First-principles data

At the MACE-MPA-0 (machine-learned potential) level, the lithium scandium niobium nitride LiSc₂NbN₄ (#42) shows a cell volume V (32 atoms) of 354.8 Å³.

According to r2SCAN, ordered Ta₀.₂₅Nb₀.₇₅Co₃ (#25) has a unit cell volume of 187.7 Å³ and a number of atoms in the cell of 16.